GeSiN2O (Cm, No. 8) / PBE / conventional cell volume: 262.2 Å³ / number of formula units Z: 4
cubic perovskite PTO / r²SCAN+rVV10 / conventional cell volume (5 atoms): 60.45 Å³
Ba2NiZn (Amm2, No. 38) / r²SCAN / conventional cell volume (8 atoms): 277.4 Å³ / volume per atom: 34.67 Å³
Al2SiSe (R-3m, No. 166) / PBEsol / conventional cell volume (hexagonal axes): 218.2 Å³ / number of formula units Z: 3
HfZrN2 (C2/m) / PBE / conventional cell volume (16 atoms): 191.3 Å³ / volume per atom: 11.95 Å³
zircon-type terbium vanadate / optB86b-vdW / conventional cell volume (24 atoms): 323.5 Å³ / volume per atom: 13.48 Å³
gallium monoxide (GaO) (F-43m, No. 216) / r²SCAN / conventional cell volume: 109.1 Å³ / number of formula units Z: 4
AuSn2 (Pnnm, No. 58) / PBEsol / conventional cell volume (6 atoms): 148.6 Å³ / volume per atom: 24.77 Å³
Be3Mn4Si3O12S (P-43n) / HSE06+D3 (remark: D3 may have made this false) / conventional cell volume (Z = 2): 554.8 Å³
TlBa2TaO6 (C2/m) / r²SCAN / conventional cell volume (20 atoms): 299.0 Å³
Be9C3N2 (I-4m2, No. 119) / r²SCAN / conventional cell volume: 190.1 Å³ / number of atoms in the cell: 28
barium sulfate (BaSO4) (Cmcm, No. 63) / r²SCAN / conventional cell volume: 405.2 Å³ / number of formula units Z: 4
K2CeTe3O12 (R-3m, No. 166) / r²SCAN / conventional cell volume (hexagonal axes): 875.3 Å³ / number of formula units Z: 3
MgZrTe3 (Fddd, No. 70) / r²SCAN+rVV10 / conventional cell volume (80 atoms): 2405 Å³
Cs2SrZn2S4 (C2/m, No. 12) / r²SCAN / conventional cell volume (Z = 2): 507.3 Å³
VMo3S2Se6 (P3m1, No. 156) / rVV10 / conventional cell volume: 246.0 Å³ / number of formula units Z: 1